According to DFT-r2SCAN, La₂Ir₄InGe₃ (lanthanum iridium indium germanide) (P4̄m2) has a reflectance dip wavelength of 460 nm and a reflectivity at the dip wavelength of 44 %.
At the DFT-r2SCAN level, TiHfCSb (P6̄m2) shows a reflectance dip wavelength of 420 nm and a reflectivity at the dip wavelength of 38 %.
According to DFT-r2SCAN, intermetallic IrPd₃Al₄ (R3) has a reflectance dip wavelength of 420 nm and a reflectivity at the dip wavelength of 40 %.
At the DFT-r2SCAN level, Mg2NbRh3 (P-3m1) shows a reflectance dip wavelength of 650 nm and a reflectivity at the dip wavelength of 50 %.
According to DFT-r2SCAN, Ti8Ta (I4/mmm) has a reflectance dip wavelength of 420 nm and a reflectivity at the dip wavelength of 49 %.
At the DFT-r2SCAN level, Y₂Al₂Ge (yttrium aluminum germanide) (Cmcm) shows a reflectance dip wavelength of 670 nm and a reflectivity at the dip wavelength of 44 %.
According to DFT-r2SCAN, YCu₂Ge₂ (yttrium copper germanide) (I4/mmm) has a reflectance dip wavelength of 520 nm and a reflectivity at the dip wavelength of 45 %.
According to r²SCAN+rVV10, Ba3Pt (Cmcm) has a reflectance dip wavelength of 430 nm and a reflectivity at the dip wavelength of 28 %.